Simulation summary

With r2SCAN+rVV10 shifted to the HSE06 gap, we obtain for RbLiPdCl$_{6}$ (space group P312) a long-wavelength index of refraction of 1.96, a high-frequency relative permittivity of 3.84, a RI at 589 nm of 2.13, a long-wavelength birefringence of 0.060, a Δn(589 nm) of 0.103 and an Abbe value of 5.5.